First-principles data

formula  space group  theory  result
orthorhombic CoPdPt2O6  Cmmm  r2SCAN+U  elastic modulus c11 348 GPa; elastic modulus c12 150 GPa; elastic modulus c13 130 GPa; elastic modulus c22 366 GPa; elastic modulus c23 157 GPa; elastic modulus c33 368 GPa
Y5AlSe4  I4/m  r2SCAN  incompressibility 72 GPa